r²SCAN predicts that Ga1 Sc2 Zn3 (Fmmm, orthorhombic) has a formation energy relative to the convex hull of 15 meV/atom, a cohesive energy of the solid of 3.05 eV/atom, an electronic DOS g(E_F) of 0.51 per eV per atom, a band-structure Sommerfeld coefficient γ_band of 7.26 mJ/(mol K²) and a density ρ of 5.73 g/cc. r2SCAN+U+rVV10 predicts that Br8 Mn1 Na2 Pb1 (P2/m, monoclinic) has a formation energy relative to the convex hull of 87 meV/atom, an electronic DOS g(E_F) of 0.29 per eV per atom, a band-structure Sommerfeld coefficient γ_band of 8.3 mJ/(mol K²), a density ρ of 4.44 g/cc and a formation energy E_f calculated with spin–orbit coupling (SOC) of -1.071 eV/atom. r²SCAN gives In4 Mg3 Sn2 (C2/c, monoclinic) a formation energy relative to the convex hull of 88 meV/atom, a cohesive energy of the solid of 2.40 eV/atom, an electronic DOS g(E_F) of 0.38 per eV per atom, a band-structure Sommerfeld coefficient γ_band of 8.01 mJ/(mol K²), a density ρ of 5.82 g/cc and a formation energy E_f calculated with spin–orbit coupling (SOC) of -0.043 eV/atom. r²SCAN predicts that Ag3 Mg4 Zn2 (C2/m, monoclinic) has a formation energy relative to the convex hull of 77 meV/atom, a cohesive energy of the solid of 2.16 eV/atom, an electronic DOS g(E_F) of 0.26 per eV per atom, a band-structure Sommerfeld coefficient γ_band of 5.49 mJ/(mol K²) and a density ρ of 5.78 g/cc. r²SCAN gives Cu4OF5 (Pmn21) a formation energy relative to the convex hull of 91 meV/atom, a cohesive energy of the solid of 3.72 eV/atom, an electronic DOS g(E_F) of 0.21 per eV per atom, a band-structure Sommerfeld coefficient γ_band of 5.0 mJ/(mol K²) and a density ρ of 5.25 g/cc. r²SCAN gives Pt1 Rh1 Zr6 (I4/mmm, tetragonal) a formation energy relative to the convex hull of 43 meV/atom, a cohesive energy of the solid of 6.15 eV/atom, an electronic DOS g(E_F) of 0.77 per eV per atom, a band-structure Sommerfeld coefficient γ_band of 14.48 mJ/(mol K²), a density ρ of 8.58 g/cc and a formation energy E_f calculated with spin–orbit coupling (SOC) of -0.490 eV/atom. r²SCAN gives Ac1 O6 Ru1 Sc1 (P312, trigonal) a formation energy relative to the convex hull of 55 meV/atom, a cohesive energy of the solid of 5.96 eV/atom, an electronic DOS g(E_F) of 0.50 per eV per atom, a band-structure Sommerfeld coefficient γ_band of 10.62 mJ/(mol K²), a density ρ of 6.03 g/cc and a formation energy E_f calculated with spin–orbit coupling (SOC) of -2.525 eV/atom. r²SCAN predicts that LaRhPdGa2 (I-4m2) has a formation energy relative to the convex hull of 41 meV/atom, a cohesive energy of the solid of 4.69 eV/atom, an electronic DOS g(E_F) of 0.60 per eV per atom, a band-structure Sommerfeld coefficient γ_band of 7.05 mJ/(mol K²) and a density ρ of 8.48 g/cc. r²SCAN predicts that Ge1 La1 Ru2 Si1 (I4mm, tetragonal) has a formation energy relative to the convex hull of 0.0 meV/atom, a cohesive energy of the solid of 5.86 eV/atom, an electronic DOS g(E_F) of 0.38 per eV per atom, a band-structure Sommerfeld coefficient γ_band of 4.50 mJ/(mol K²) and a density ρ of 8.01 g/cc. r2SCAN+rVV10 predicts that H6 N2 Rb1 Te1 (C2/c, monoclinic) has a formation energy relative to the convex hull of 20 meV/atom, a cohesive energy of the solid of 3.17 eV/atom, an electronic DOS g(E_F) of 0.011 per eV per atom, a band-structure Sommerfeld coefficient γ_band of 0.2 mJ/(mol K²), a density ρ of 3.00 g/cc and a formation energy E_f calculated with spin–orbit coupling (SOC) of -0.478 eV/atom. r²SCAN gives LaAm3N4 (Cmmm) a formation energy relative to the convex hull of 25 meV/atom, a cohesive energy of the solid of 5.08 eV/atom, an electronic DOS g(E_F) of 0.58 per eV per atom, a band-structure Sommerfeld coefficient γ_band of 10.96 mJ/(mol K²), a density ρ of 11.78 g/cc and a formation energy E_f calculated with spin–orbit coupling (SOC) of -1.413 eV/atom. r²SCAN predicts that Al1 Ge1 Sr1 Zn2 (Imm2, orthorhombic) has a formation energy relative to the convex hull of 11 meV/atom, a cohesive energy of the solid of 2.85 eV/atom, an electronic DOS g(E_F) of 0.22 per eV per atom, a band-structure Sommerfeld coefficient γ_band of 2.65 mJ/(mol K²) and a density ρ of 5.26 g/cc.